{"formula": "Sb₂SiS₄(101̄4) surface", "sg": "R3̄m", "xc": "r²SCAN+rVV10", "remark": "perhaps lowered by a distortion", "surface energy [J/m²]": 0.2}